Computed values

Cu3AgSn5 in I-4m2 by PET-OMAD-S (machine-learned potential) => cell volume V (Z = 2) 369.8 Å³
In3GaBi4 in Pmm2 by PBE+D4 => volume of the conventional unit cell 231.3 Å³, number of formula units Z 1
YIrGe2 in Immm by r²SCAN => unit cell volume 606.7 Å³, number of formula units Z 8
SrLaScO4 in I4mm by MACE-MPA-0 (machine-learned potential) => unit cell volume 207.6 Å³, number of atoms in the cell 14, volume per atom 14.83 Å³
CdIn7 in Fm-3m by r²SCAN => volume of the conventional unit cell (Z = 4) 825.3 Å³
Ta6CN5 in Amm2 by HSEsol => unit cell volume 268.6 Å³, number of formula units Z 2
K3TaTe4 in Cmc2_1 by PBE => conventional cell volume 1313 Å³, number of formula units Z 4
Si4GeSn3 in Pm by PET-MAD-S 1.6 (machine-learned potential) => volume of the unit cell (8 atoms) 204.9 Å³
TlReF6 in R-3m by r²SCAN => unit cell volume (hexagonal axes, Z = 3) 408.0 Å³
TiTaMo4 in F-43m by SevenNet-0 (machine-learned potential) => volume of the conventional unit cell (24 atoms) 413.5 Å³
InCrZrS3 in Cmcm by r²SCAN => unit-cell volume (Z = 4) 506.6 Å³
Mn4Ru3Ga2 in P-1 by r²SCAN => conventional cell volume (Z = 2) 247.5 Å³